Task: estimate the GGA-PBEsol result for CoCu2Ni2 [#107].
Answer: unit cell volume 107.3 Å³ and number of atoms in the cell 10

Task: estimate the r2SCAN+rVV10 result for CdSnO3 [#167].
Answer: unit cell volume (hexagonal axes) 365.8 Å³ and number of formula units Z 6